[r²SCAN] tetragonal intermetallic TiCr2Mn3 (#123): d ln M/d ln V = 1.05, bulk modulus = 80.4 GPa
[the study of a defect (r²SCAN, against HSE06's band edges)] orthorhombic yttrium molybdate (#60), P replacing Mo (PMo): defect formation energy at mid-gap under the most favorable growth conditions = 1.80 eV
[r²SCAN] tetragonal intermetallic Mg3Ni2Pd (#123): real part of the dielectric function at 633 nm = -7.9, dielectric loss factor ε″ at 633 nm wavelength = 11
[GGA-PBEsol] Ti2Co3Si (P63/mmc), (10-10) surface, 8.3 Å film: electron work function = 4.2 eV